{"formula": "ZrNiP2", "sg": "Pnma", "xc": "r²SCAN", "absorption of a small sphere in water (400 to 700 nm) [μm²/μm³]": 13, "absorption of a small sphere in water (700 to 1350 nm) [μm²/μm³]": 5.6}
{"formula": "BiCrSe2", "sg": "R-3m", "xc": "r2SCAN+rVV10", "absorption of a small sphere in water (400 to 700 nm) [μm²/μm³]": 16, "absorption of a small sphere in water (700 to 1350 nm) [μm²/μm³]": 8.7}
{"formula": "NiIrZn", "sg": "C2/m", "xc": "r²SCAN", "absorption of a small sphere in water (400 to 700 nm) [μm²/μm³]": 15, "absorption of a small sphere in water (700 to 1350 nm) [μm²/μm³]": 3.4}
{"formula": "La5Y3As8", "sg": "R-3m", "xc": "r2SCAN+rVV10", "absorption of a small sphere in water (400 to 700 nm) [μm²/μm³]": 11, "absorption of a small sphere in water (700 to 1350 nm) [μm²/μm³]": 4.4}
{"formula": "La2Mn3Cu9P7", "sg": "P-6", "xc": "r²SCAN", "absorption of a small sphere in water (400 to 700 nm) [μm²/μm³]": 11, "absorption of a small sphere in water (700 to 1350 nm) [μm²/μm³]": 2.9}
{"formula": "SrAg4As2", "sg": "R-3m", "xc": "r²SCAN", "absorption of a small sphere in water (400 to 700 nm) [μm²/μm³]": 13, "absorption of a small sphere in water (700 to 1350 nm) [μm²/μm³]": 2.1}
{"formula": "CaAu2Ge2", "sg": "I4/mmm", "xc": "r²SCAN", "absorption of a small sphere in water (400 to 700 nm) [μm²/μm³]": 23, "absorption of a small sphere in water (700 to 1350 nm) [μm²/μm³]": 6.0}
{"formula": "LaCuAs2", "sg": "Fmm2", "xc": "r²SCAN", "absorption of a small sphere in water (400 to 700 nm) [μm²/μm³]": 11, "absorption of a small sphere in water (700 to 1350 nm) [μm²/μm³]": 5.0}